Calculated properties

| Formula | Space group | Theory | Result |
|---|---|---|---|
| Mg6SiGe3 | Amm2 | PBEsol | volume of the conventional unit cell 391.3 Å³; number of formula units Z 2 |
| HgZnBiI | P3m1, #156 | LDA | volume of the conventional unit cell 132.6 Å³; number of formula units Z 1 |
| half-Heusler HfCoBi | - | LDA | volume of the conventional unit cell 221.9 Å³; number of atoms in the cell 12; volume per atom 18.49 Å³ |
| ZnSc4C2S | P-6m2, #187 | PET-OMat-S (machine-learned potential) | volume of the conventional unit cell (Z = 1) 132.1 Å³; volume per atom 16.51 Å³ |